Computed values

Mg2Au3Bi [P4/mmm], (101) surface, 12.7 Å film; r²SCAN; DOS near E$_F$ (about ±0.2 eV): 0.407 states/eV per atom
Pt$_3$W [I4/mmm]; r²SCAN; DOS near E$_F$ (about ±0.2 eV): 0.644 states/eV per atom; average Fermi velocity: 4.482 10⁵ m/s; orientationally averaged unscreened plasma frequency: 5.175 eV; unscreened plasma energy in the basal plane: 5.682 eV; ω$_p$ ∥ c: 3.971 eV; ρ$_{0λ}$ averaged over transport directions: 9.498 10⁻¹⁶ Ω m²
CoIrSc$_4$ [P4/mmm]; PBEsol+SOC (remark: doubtful); DOS near E$_F$ (about ±0.2 eV): 0.859 states/eV per atom
Sc$_3$O [P6$_3$22], (0001) plane strained biaxially by +1%; r²SCAN; DOS near E$_F$ (about ±0.2 eV): 1.252 states/eV per atom; E$_{strain}$: 1.999 meV atom⁻¹; mean biaxial stress (tension positive): 1.861 GPa
Ti$_6$TeSe$_3$ [Amm2]; HSE; DOS near E$_F$ (about ±0.2 eV): 0.288 states/eV per atom
SnBa$_2$As$_2$ [Immm]; HSE; DOS near E$_F$ (about ±0.2 eV): 0.229 states/eV per atom
V$_3$N$_2$ [R-3c]; DFT-LDA; DOS near E$_F$ (about ±0.2 eV): 0.745 states/eV per atom
Ag$_3$Li [Pm-3m]; HSE (remark: doubtful); DOS near E$_F$ (about ±0.2 eV): 0.299 states/eV per atom; average Fermi velocity: 10.87 10⁵ m/s
HfNbMnFe [F-43m]; DFT-LDA; DOS near E$_F$ (about ±0.2 eV): 0.471 states/eV per atom; average Fermi velocity: 2.674 10⁵ m/s
Al$_2$Ti$_5$ [C2/m], at 12 gigapascals; SCAN+rVV10 (remark: doubtful: the average over energy may be far from the value at the Fermi level itself, and can even change the other way); DOS near E$_F$ (about ±0.2 eV): 0.918 states/eV per atom